With r2SCAN, we obtain for Nb3Mo5 (P-4m2) a unit cell volume (8 atoms) of 131.0 Å³ and a volume per atom of 16.37 Å³.
With LDA, we obtain for Li2RuBr6 (R-3, rhombohedral) a volume of the unit cell (hexagonal axes, 27 atoms) of 602.8 Å³.
Calculations on DyCuPb (F-43m) with r2SCAN yield a unit cell volume of 281.8 Å³ and a number of formula units Z of 4.
Calculations on TaNbN2 (P-6m2, hexagonal) with MACE-MPA-0 (machine-learned potential) yield a unit-cell volume of 43.64 Å³ and a number of formula units Z of 1.
Calculations on MgWO4 (Cmcm, orthorhombic) with r2SCAN yield a unit cell volume (Z = 4) of 317.0 Å³ and a volume per atom of 13.21 Å³.
Calculations on BaSrO2 (P63/mmc) with PBE yield a conventional cell volume of 153.2 Å³ and a number of atoms in the cell of 8.
With vdW-DF-cx, we obtain for antifluorite Rb2S (Fm-3m) a unit-cell volume (12 atoms) of 457.9 Å³.
With PBEsol, we obtain for ordered K0.5Na0.5SbO3 (R3, rhombohedral) a unit cell volume (hexagonal axes, 30 atoms) of 436.7 Å³ and a volume per atom of 14.56 Å³.
With HSEsol, we obtain for BiOBr (P2_13, cubic) a unit cell volume (Z = 4) of 253.8 Å³.
With PBEsol, we obtain for double perovskite Cs2AgInF6 (Fm-3m, cubic) a unit cell volume (40 atoms) of 732.3 Å³.
Calculations on Co4W2Si3Ge (Amm2, orthorhombic) with r2SCAN yield a cell volume V of 248.3 Å³ and a number of formula units Z of 2.
With PBEsol, we obtain for wulfenite (PbMoO4) a volume of the unit cell (24 atoms) of 352.6 Å³ and a volume per atom of 14.69 Å³.